First-principles data

crystal & space group & theory & effective mass of electrons [m0] \\
\hline
C$_{13}$H$_{12}$Cl$_{2}$N$_{4}$OS & P-1, #2 & r2SCAN+rVV10 & 8.70 \\
FeAsO4 & Imma & r2SCAN+U & 18.00 \\
C$_{12}$H$_{8}$CuN$_{5}$S$_{2}$ & P-1, #2 & r2SCAN+rVV10 & 5.70 \\
C14H14AgClN4O6 & C2/c & r2SCAN+rVV10 & 2.40 \\
CdP$_{2}$O$_{6}$ & P-31m, #162 & DFT-r2SCAN & 0.38 \\
BiCa$_{2}$ & I4/mmm, #139 & r2SCAN+rVV10 & 0.78 \\
Ta$_{2}$K$_{3}$PO$_{9}$ & P-3m1, #164 & DFT-PBEsol & 0.56 \\
Mg$_{5}$SrP$_{4}$ & P-3m1, #164 & optB86b-vdW & 0.50 \\